Computed values

formula, symmetry, functional, result
GaAuSe2, "I-42d, #122", rev-vdW-DF2, total magnetic moment 0.00 μB per formula unit
Ti3MgO4, "C2/m, #12", r2SCAN+U, total magnetic moment 0.00 μB/formula unit